DFT results

r2SCAN predicts that amorphous Mo52Ta26Si22 (remark: a learned potential made the glass; this method failed its lab check) has a total thermal conductivity at 300 K of 5.20 W/(m K), an electronic thermal conductivity at 300 K of 4.66 W/(m K) and a vibrational thermal conductivity at 300 K of 0.54 W/(m K).
r2SCAN gives amorphous Zr47Cu31Al13Ni9 (remark: a learned potential made the glass; this method failed its lab check) a total thermal conductivity at 300 K of 4.80 W/(m K), an electronic thermal conductivity at 300 K of 4.21 W/(m K) and a vibrational thermal conductivity at 300 K of 0.59 W/(m K).